BaPdIrO6 in P312 was studied in r²SCAN, where its number of electrons in occupied 5p states per Ba atom equals 5.9, its centroid of the occupied Ba 5p PDOS (E_VBM = 0) equals -11.06 eV, its number of electrons in occupied 4d states per Pd atom equals 7.8, its centroid of the occupied Pd 4d PDOS (E_VBM = 0) equals -4.08 eV, its number of electrons in occupied 5d states per Ir atom equals 6.1 and its centroid of the occupied Ir 5d PDOS (E_VBM = 0) equals -4.92 eV. BaNiCuSi in P-6m2 was studied in r²SCAN, where its number of electrons in occupied 3p states per Si atom equals 3.7 and its centre of gravity of the occupied Si 3p states with respect to the Fermi energy equals -3.17 eV. VPd9Cu2 intermetallic in P4/mmm was studied in r²SCAN, where its number of electrons in occupied 3d states per V atom equals 3.7, its centre of gravity of the occupied V 3d states with respect to the Fermi energy equals -2.07 eV, its number of electrons in occupied 4d states per Pd atom equals 9.3, its centre of gravity of the occupied Pd 4d states with respect to the Fermi energy equals -2.82 eV, its number of electrons in occupied 3d states per Cu atom equals 9.8 and its centre of gravity of the occupied Cu 3d states with respect to the Fermi energy equals -2.08 eV. Within r2SCAN+rVV10, SrSn2S4 in Pnma is found to have a number of electrons in occupied 5s states per Sn atom of 1.5, a centroid of the occupied Sn 5s PDOS (E_VBM = 0) of -6.42 eV, a number of electrons in occupied 5p states per Sn atom of 1.7, a number of electrons in occupied 3p states per S atom of 4.8 and a centroid of the occupied S 3p PDOS (E_VBM = 0) of -2.62 eV. the thallium scandium indium iodide Tl2ScInI6 in R3 was studied in r2SCAN+rVV10, where its number of electrons in occupied 6s states per Tl atom equals 2.0, its centroid of the occupied Tl 6s PDOS (E_VBM = 0) equals -4.57 eV, its number of electrons in occupied 6p states per Tl atom equals 0.9, its number of electrons in occupied 3d states per Sc atom equals 1.6, its number of electrons in occupied 5s states per In atom equals 1.9 and its centroid of the occupied In 5s PDOS (E_VBM = 0) equals -2.74 eV. Within r²SCAN, the palladium copper germanide Pd2CuGe in Cmcm is found to have a number of electrons in occupied 4p states per Ge atom of 2.8 and a centre of gravity of the occupied Ge 4p states with respect to the Fermi energy of -4.56 eV. La2RhAu in R-3m was studied in r²SCAN, where its number of electrons in occupied 5d states per Au atom equals 9.6 and its centre of gravity of the occupied Au 5d states with respect to the Fermi energy equals -4.98 eV. Within r2SCAN+rVV10, the cesium potassium thallium chloride Cs2KTlCl4 in P2/m is found to have a number of electrons in occupied 5p states per Cs atom of 6.0, a centroid of the occupied Cs 5p PDOS (E_VBM = 0) of -6.87 eV, a number of electrons in occupied 3p states per K atom of 6.0, a centroid of the occupied K 3p PDOS (E_VBM = 0) of -11.87 eV, a number of electrons in occupied 6s states per Tl atom of 1.9 and a centroid of the occupied Tl 6s PDOS (E_VBM = 0) of -2.97 eV. the yttrium cobalt nickel silicide Y2CoNi3Si4 in P-4m2 was studied in r²SCAN, where its number of electrons in occupied 4d states per Y atom equals 2.3, its centre of gravity of the occupied Y 4d states with respect to the Fermi energy equals -2.94 eV, its number of electrons in occupied 3d states per Co atom equals 7.9, its centre of gravity of the occupied Co 3d states with respect to the Fermi energy equals -2.12 eV, its number of electrons in occupied 3d states per Ni atom equals 8.9 and its centre of gravity of the occupied Ni 3d states with respect to the Fermi energy equals -2.52 eV. Within r²SCAN, GdRhIn in P-62m is found to have a number of electrons in occupied 5s states per In atom of 1.1, a centre of gravity of the occupied In 5s states with respect to the Fermi energy of -5.92 eV, a number of electrons in occupied 5p states per In atom of 2.0 and a centre of gravity of the occupied In 5p states with respect to the Fermi energy of -2.54 eV. Within r²SCAN, Na4UO2(CO3)3 in Cc is found to have a number of electrons in occupied 2p states per O atom of 4.7 and a centroid of the occupied O 2p PDOS (E_VBM = 0) of -2.48 eV. the yttrium iridium antimonide Y6IrSb2 in P-62m was studied in r2SCAN+rVV10, where its number of electrons in occupied 4d states per Y atom equals 2.1, its centre of gravity of the occupied Y 4d states with respect to the Fermi energy equals -1.97 eV, its number of electrons in occupied 5d states per Ir atom equals 8.0, its centre of gravity of the occupied Ir 5d states with respect to the Fermi energy equals -2.73 eV, its number of electrons in occupied 5s states per Sb atom equals 1.5 and its centre of gravity of the occupied Sb 5s states with respect to the Fermi energy equals -9.90 eV. HfNbMo14 intermetallic in Cmmm was studied in r²SCAN, where its number of electrons in occupied 5d states per Hf atom equals 3.1, its centre of gravity of the occupied Hf 5d states with respect to the Fermi energy equals -2.29 eV, its number of electrons in occupied 4d states per Nb atom equals 4.1, its centre of gravity of the occupied Nb 4d states with respect to the Fermi energy equals -2.45 eV, its number of electrons in occupied 4d states per Mo atom equals 5.2 and its centre of gravity of the occupied Mo 4d states with respect to the Fermi energy equals -2.71 eV. Within r²SCAN, CuSn2SeS3 in R-3m is found to have a number of electrons in occupied 3d states per Cu atom of 9.7, a centre of gravity of the occupied Cu 3d states with respect to the Fermi energy of -2.65 eV, a number of electrons in occupied 5s states per Sn atom of 1.4, a centre of gravity of the occupied Sn 5s states with respect to the Fermi energy of -7.80 eV, a number of electrons in occupied 5p states per Sn atom of 1.9 and a number of electrons in occupied 4p states per Se atom of 4.5. ScPdSi2 in Cmcm was studied in r²SCAN, where its number of electrons in occupied 3d states per Sc atom equals 1.9, its centre of gravity of the occupied Sc 3d states with respect to the Fermi energy equals -2.09 eV, its number of electrons in occupied 4d states per Pd atom equals 9.2, its centre of gravity of the occupied Pd 4d states with respect to the Fermi energy equals -4.49 eV, its number of electrons in occupied 3p states per Si atom equals 3.0 and its centre of gravity of the occupied Si 3p states with respect to the Fermi energy equals -4.03 eV. Within r2SCAN+rVV10, C5H4BaN2O5 in P-1 is found to have a number of electrons in occupied 2p states per N atom of 3.4, a centroid of the occupied N 2p PDOS (E_VBM = 0) of -4.43 eV, a number of electrons in occupied 1s states per H atom of 0.5 and a centroid of the occupied H 1s PDOS (E_VBM = 0) of -6.74 eV.